Computed values

[r2SCAN+rVV10] Rb2Na3InI6 (C2/m): calculated least direct gap = 3.18 eV, calculated band gap with spin-orbit coupling = 3.00 eV